- Ti4Co3Pd in R-3m, (11-20) surface, 10.6 Å film: r²SCAN (remark: doubtful) specific surface energy 1.98 J/m²
- monoclinic CeRuSn(0 1 0) in C2/m, 7.1 Å thin film: PET-OMat-S (machine-learned potential) specific surface energy 0.95 J/m²
- orthorhombic BeSiAsP(0 0 1) in Pmm2: r²SCAN specific surface energy 1.13 J/m²
- tetragonal YCuAs2(1 0 0) in I4/mmm, 5.8 Å thin film: GAM (remark: doubtful: it includes the strain energy of another functional's geometry) specific surface energy 0.98 J/m²